{"formula": "MgPb2S2Se", "sg": "I4mm", "xc": "SCAN", "cell volume (12 atoms) [Å³]": 301.1}
{"formula": "monoclinic Ag3SbTe4", "sg": "C2/m", "xc": "r²SCAN+rVV10", "volume of the conventional unit cell (Z = 2) [Å³]": 418.7, "volume per atom [Å³]": 26.17}
{"formula": "rhombohedral Al3Ga2NP4", "sg": "R3m", "xc": "GFN1-xTB (tight binding)", "unit cell volume (hexagonal axes, 30 atoms) [Å³]": 600.9, "volume per atom [Å³]": 20.03}
{"formula": "orthorhombic Ni3S2", "sg": "Cmcm", "xc": "r2SCAN", "conventional cell volume (20 atoms) [Å³]": 243.0}
{"formula": "trigonal GaScYN3", "sg": "P3m1", "xc": "PET-OMAD-S (machine-learned potential)", "volume of the conventional unit cell (Z = 1) [Å³]": 69.43}
{"formula": "monoclinic AsSeCl", "sg": "P2_1/m", "xc": "r²SCAN+D3(BJ)", "volume of the unit cell (6 atoms) [Å³]": 147.0}
{"formula": "monoclinic Nb2S", "sg": "C2/m", "xc": "r2SCAN", "volume of the unit cell [Å³]": 424.3, "number of formula units Z": 8}
{"formula": "rhombohedral Ga4CdMgO8", "sg": "R3m", "xc": "PBEsol", "unit cell volume (hexagonal axes) [Å³]": 459.0, "number of formula units Z": 3}
{"formula": "rhombohedral Sn3TeSe8", "sg": "R-3m", "xc": "r²SCAN+D3(BJ)-ATM", "unit cell volume (hexagonal axes, Z = 3) [Å³]": 979.6, "volume per atom [Å³]": 27.21}
{"formula": "cubic PtBaGe", "sg": "P2_13", "xc": "r2SCAN", "conventional cell volume [Å³]": 313.1, "number of atoms in the cell": 12}
{"formula": "trigonal Bi2NiAu", "sg": "P-3m1", "xc": "r2SCAN", "unit-cell volume (Z = 1) [Å³]": 89.83}
{"formula": "ThSiTe", "sg": "P4/nmm", "xc": "r²SCAN+D4", "unit cell volume [Å³]": 160.8, "number of formula units Z": 2}
{"formula": "orthorhombic MoCrMg2O8", "sg": "Amm2", "xc": "PBEsol", "volume of the conventional unit cell [Å³]": 301.9, "number of atoms in the cell": 24, "volume per atom [Å³]": 12.58}
{"formula": "tetragonal TaAsTe", "sg": "P4/nmm", "xc": "MACE-MPA-0 (machine-learned potential)", "cell volume (6 atoms) [Å³]": 143.4}
{"formula": "tetragonal BiPd6Sc", "sg": "P4/mmm", "xc": "r2SCAN", "unit-cell volume (8 atoms) [Å³]": 131.6}
{"formula": "A15 IrV3", "xc": "r²SCAN0", "unit cell volume [Å³]": 105.0, "number of atoms in the cell": 8, "volume per atom [Å³]": 13.13}
{"formula": "rhombohedral ordered ScSe0.2S0.8", "sg": "R-3m", "xc": "r²SCAN+rVV10", "unit cell volume (hexagonal axes, 30 atoms) [Å³]": 540.6}
{"formula": "monoclinic CaSr5SeTe5", "sg": "Cm", "xc": "PBEsol", "volume of the unit cell [Å³]": 823.6, "number of formula units Z": 2}
{"formula": "HfSe3", "sg": "P21/m", "xc": "HSE06+D3", "cell volume [Å³]": 177.9, "number of formula units Z": 2}
{"formula": "rhombohedral AlInSb2", "sg": "R3m", "xc": "SevenNet-l3i5 (machine-learned potential)", "unit-cell volume (hexagonal axes) [Å³]": 397.9, "number of formula units Z": 3, "volume per atom [Å³]": 33.16}
{"formula": "tetragonal Ni2Y2O5", "sg": "P4_2/m", "xc": "HSE06", "volume of the conventional unit cell (Z = 2) [Å³]": 204.2}
{"formula": "monoclinic CdAg2GeSe4", "sg": "C2", "xc": "PBE+D3(BJ)", "unit cell volume (Z = 2) [Å³]": 421.4}
{"formula": "CuAu-I-type Ga2AsSb", "xc": "PBE", "unit cell volume [Å³]": 107.4, "number of formula units Z": 1, "volume per atom [Å³]": 26.85}
{"formula": "antiperovskite Sr3SnO", "sg": "Pm-3m", "xc": "PBEsol", "cell volume (Z = 1) [Å³]": 132.6, "volume per atom [Å³]": 26.52}